Calculated properties

* LaAgOS (P4bm): r2SCAN meta-GGA energy above the ground-state hull 0.0 meV per atom, cohesion energy 5.38 eV/atom, density 6.44 g cm⁻³; vs measured: LaAgOS (P4/nmm): density 6.3 g/cm³ (directly measured, not from X-ray cell, measured density)
* ScIBr2 (C2/m, #12): r2SCAN+rVV10 energy above the ground-state hull 5 meV per atom, cohesion energy 3.93 eV/atom, density 4.17 g cm⁻³, ΔE_f with SOC -1.768 eV/atom
* Tl2V5O13 (I4mm): r2SCAN+U energy above the ground-state hull 9 meV per atom, density 4.45 g cm⁻³, ΔE_f with SOC -2.153 eV/atom
* AgNiInF6 (P-31c, #163): r2SCAN+U energy above the ground-state hull 39 meV per atom, density 5.04 g cm⁻³
* Cd2BiI (I-42d, #122): r2SCAN+rVV10 energy above the ground-state hull 102 meV per atom, cohesion energy 1.83 eV/atom, density 6.00 g cm⁻³, ΔE_f with SOC -0.145 eV/atom
* Ba2Sr(BO3)2 (C2/m, #12): r2SCAN meta-GGA energy above the ground-state hull 0.0 meV per atom, cohesion energy 6.26 eV/atom, density 4.93 g cm⁻³
* CuHgI3 (C2/m, #12): r2SCAN+rVV10 energy above the ground-state hull 61 meV per atom, cohesion energy 2.06 eV/atom, density 5.97 g cm⁻³, ΔE_f with SOC -0.210 eV/atom
* Tm2H4S (R-3m): r2SCAN meta-GGA (remark: 4f levels left out) energy above the ground-state hull 0.0 meV per atom, density 7.95 g cm⁻³
* Sr2YBiCu2O7 (Ima2, #46): r2SCAN meta-GGA energy above the ground-state hull 28 meV per atom, cohesion energy 5.07 eV/atom, density 6.60 g cm⁻³, ΔE_f with SOC -2.141 eV/atom
* CsAg3TiSe4 (P-43m, #215): r2SCAN+rVV10 energy above the ground-state hull 84 meV per atom, cohesion energy 3.62 eV/atom, density 4.92 g cm⁻³
* Sc2NpPuO8 (Cmmm): r2SCAN meta-GGA energy above the ground-state hull 68 meV per atom, cohesion energy 6.65 eV/atom, density 7.27 g cm⁻³
* NaGeOsO5 (C2/c): r2SCAN meta-GGA energy above the ground-state hull 0.0 meV per atom, cohesion energy 5.00 eV/atom, density 6.27 g cm⁻³, ΔE_f with SOC -1.589 eV/atom
* FeGaF5 (Immm, #71): r2SCAN+U energy above the ground-state hull 27 meV per atom, density 4.12 g cm⁻³
* K3TaCl2F6 (P-3m1, #164): r2SCAN meta-GGA energy above the ground-state hull 31 meV per atom, cohesion energy 4.59 eV/atom, density 3.33 g cm⁻³, ΔE_f with SOC -3.055 eV/atom
* Tl2Ag2SnTe4 (Fmm2, #42): r2SCAN+rVV10 energy above the ground-state hull 5 meV per atom, cohesion energy 2.96 eV/atom, density 7.54 g cm⁻³, ΔE_f with SOC -0.205 eV/atom
* Cu5PtCl12 (C2/m, #12): r2SCAN+U+rVV10 energy above the ground-state hull 23 meV per atom, density 4.14 g cm⁻³, ΔE_f with SOC -0.699 eV/atom